Q: What does DFT (r2SCAN) give for ordered Si0.5Ge0.5 (space group Fmmm, No. 69)?
A: The maximum distance from Ge to its first-shell neighbors is 2.427 Å.

Task: estimate the r²SCAN with HSE06 band edges result for N_O in NASICON-type NaO12P3Sn2 (space group R-3c, No. 167) (36f site at (0.02, 0.21, 0.19)).
Answer: no-phonon line energy for hole trapping by the defect in charge state -1 2.71 eV, d_FC (hole capture, initial charge state -1) 1.37 eV, mean phonon energy of the q → q + 1 hole-capture transition with q = -1 74 meV, ΔE_b (classical, nonradiative hole capture, q = -1) 0.33 eV, emission peak energy for radiative hole capture in charge state -1 1.34 eV and emission FWHM at 300 K for hole capture in charge state -1 0.79 eV

Task: estimate the DFT (r2SCAN) result for Al5CrRu6 (space group Cmmm, No. 65).
Answer: width of the photon-energy range with hyperbolic dispersion 0.00 eV and interband ε_2 averaged over 800–2500 nm 31

Task: estimate the DFT (r2SCAN) result for AlBN2 (space group P3m1, No. 156) (2 GPa).
Answer: length of lattice vector a 2.850 Å, c 4.639 Å, density 3.350 g/cc, nearest-neighbor distance averaged over all atoms 1.638 Å, shortest B–X distance (X in the first shell) 1.516 Å and maximum distance from B to its first-shell neighbors 1.516 Å

Task: estimate the HSE06+SOC result for holes in Sr2MgSb2 (space group Cmc21).
Answer: S at carrier concentration 1e+18 cm⁻³ and T = 900 K 608 μV K⁻¹, S at carrier concentration 1e+19 cm⁻³ and T = 900 K 414 μV K⁻¹, S at carrier concentration 1e+20 cm⁻³ and T = 900 K 224 μV K⁻¹ and S at carrier concentration 1e+21 cm⁻³ and T = 900 K 74 μV K⁻¹

Q: What does r²SCAN+rVV10 give for C10H9AuBrNS (space group P-1)?
A: The m_e* at 8° from b is 2.3 m_0, the electron mass 19° off the c-axis is 3.4 m_0 and the m_e* at 19° from the (100) plane normal is 9.4 m_0.

Q: What does TM give for the (11-20) surface plane of Ba4BrHN2 (space group R-3m, No. 166) (slab thickness = 10.0 Å)?
A: The computed minimum direct energy gap is 0.852 eV.

Q: What does HSE06+SOC give for hole-type charge carriers in O8SeTe3 (space group P-1, No. 2)?
A: The peak τ-scaled power factor σS²/τ at 300 K is 9.6 ×10¹⁰ W/(m K² s), the peak τ-scaled power factor σS²/τ at 600 K is 14 ×10¹⁰ W/(m K² s) and the peak τ-scaled power factor σS²/τ at 900 K is 16 ×10¹⁰ W/(m K² s).

Q: What does DFT-LDA give for Cu2V3 (space group I4/mmm, No. 139) (9 GPa)?
A: The average volume per atom is 11.5 Å^3/atom.

Task: estimate the r²SCAN+rVV10 result for the C54-structured TiSi2 (001)–Pb (111) interface.
Answer: work of separation 1.31 J/m², work of adhesion (capped at twice the metal surface energy) 0.93 J/m², Young contact angle θ_Y 0 degrees and interface spacing 2.66 Å

Q: What does r²SCAN+SOC give for chalcopyrite cadmium tin diarsenide (remark: The undoped crystal's own electrons and holes change the coefficient by 10 μV/K or more up to 10¹⁹ per cm³ at 300 K, up to 10¹⁹ at 600 K and up to 10²⁰ at 900 K, and the second set's often at heavier doping and lower temperature too. Those values, of which some even have their sign reversed, hang on the gap, and on giving electrons and holes the same relaxation time. r2SCAN usually makes a gap too narrow. HSE06 gives these bands a gap of 0.25 eV)?
A: The undoped Seebeck coefficient at 300 K is -77 μV K⁻¹, the undoped Seebeck coefficient at 600 K is -64 μV K⁻¹ and the undoped Seebeck coefficient at 900 K is -54 μV K⁻¹.

Q: What does DFT (r2SCAN) give for HfIr4Y3 (space group P4/mmm, No. 123)?
A: The density is 13.05 g/cc, the energy above the convex hull of competing phases is 3 meV atom⁻¹, the cohesive energy is 6.81 eV per atom and the N(E_F) is 0.39 per eV per atom.

Q: What does r²SCAN+rVV10 give for a-Si–Al–O–N (26 at.% Si, 16 at.% Al, 22 at.% O and 36 at.% N) (remark: a learned potential made the glass)?
A: The Born effective charge averaged over Al atoms is 2.79 e, the Born effective charge averaged over N atoms is -2.32 e, the Born effective charge averaged over O atoms is -2.00 e and the Born effective charge averaged over Si atoms is 3.19 e.

Q: What does DFT (r2SCAN) give for Ba3Ga2Ni4 (space group C2/m, No. 12)?
A: The electron occupation of the 4p subshell per gallium atom is 2.9 and the band center ε_4p − E_F of occupied Ga states is -2.50 eV.

Task: estimate the r²SCAN+rVV10 result for a vertical InSe/ZrNI heterostructure of monolayers.
Answer: interlayer binding energy 13.04 meV/Å², interlayer separation 3.636 Å and interface dipole Δ 0.089 eV

Task: estimate the DFT (r2SCAN) result for GeO5Sr3 (space group P4/ncc, No. 130) (temp. 600 K).
Answer: lattice thermal conductivity κ_L in the a direction 1.5 W/(m K), b-axis lattice thermal conductivity 1.5 W/(m K) and lattice thermal conductivity along the c axis 1.4 W/(m K)